Computed values

| Compound | Symmetry | Method | Phonon contribution to the Helmholtz free energy (T = 50 K) [meV/atom] | Phonon contribution to the Helmholtz free energy (T = 100 K) [meV/atom] | Phonon contribution to the Helmholtz free energy (T = 200 K) [meV/atom] | Phonon contribution to the Helmholtz free energy (T = 298 K) [meV/atom] | Phonon contribution to the Helmholtz free energy (T = 600 K) [meV/atom] | Phonon contribution to the Helmholtz free energy (T = 1000 K) [meV/atom] |
|---|---|---|---|---|---|---|---|---|
| Ca3Lu4O9 | R3 | r2SCAN | 54 | 52 | 41 | 21 | -79 | -268 |
| orthorhombic Cd3S2Se | Fdd2 | r2SCAN+rVV10 | 28 | 22 | -2 | -37 | -187 | -446 |
| triclinic Ga2MgSe2Te2 | P1 | r2SCAN+rVV10 | 27 | 22 | -1 | -35 | -182 | -437 |
| tetragonal CaNa2O12V4 | P4/nbm | r2SCAN | 72 | 70 | 60 | 42 | -46 | -218 |
| GeNb2O6 | Cc | r2SCAN | 66 | 65 | 56 | 39 | -47 | -217 |
| orthorhombic GaHo3O6 | Cmc21 | r2SCAN | 61 | 59 | 49 | 31 | -61 | -239 |
| monoclinic As2O4Pb | P21/c | r2SCAN | 58 | 54 | 39 | 16 | -93 | -294 |
| monoclinic O6Si2Sn | C2/c | r2SCAN | 94 | 93 | 87 | 75 | 7 | -134 |
| tetragonal Ir4La9O24Rb | I4/m | r2SCAN | 55 | 52 | 39 | 18 | -86 | -280 |
| CaIrTeO6 | P-31c | r2SCAN | 70 | 69 | 61 | 45 | -37 | -201 |
| orthorhombic CaO4Rh2 | Pnma | r2SCAN | 70 | 69 | 62 | 49 | -29 | -186 |
| cubic AlCDy3 | Pm-3m | r2SCAN | 33 | 28 | 7 | -25 | -165 | -409 |
| monoclinic Ca6Cu2Sn7 | C2/m | r2SCAN | 22 | 17 | -8 | -44 | -199 | -465 |
| Bi2InS4Cl | C2/m | r2SCAN+rVV10 | 30 | 24 | 2 | -31 | -175 | -424 |
| Sr2Zn2As3 | C2/m | r2SCAN | 24 | 19 | -4 | -39 | -189 | -447 |
| tetragonal MgRu2Sc3 | P4/mmm | r2SCAN | 34 | 31 | 15 | -11 | -135 | -358 |